Within r2SCAN, orthorhombic BaSi₂Sr in Pmc2₁, orthorhombic is found to have a DOS at E_F of 0.20 per eV per atom. tetragonal FeGa₂NiRh₄ in P4/mmm, tetragonal was studied in r2SCAN, where its DOS at E_F equals 0.64 per eV per atom. Within r2SCAN, Mg5Pd2AuIn2 in P4/mbm is found to have a DOS at E_F of 0.33 per eV per atom. Within r2SCAN, BaIn2Ga2 in I4/mmm is found to have a DOS at E_F of 0.34 per eV per atom.